Computed values

PBEsol gives Ti2FeCo2 in Immm (+2% uniaxial strain along [001]) a maximum distance from Fe to its first-shell neighbors of 2.278 Å and an average transverse strain of -0.556 %.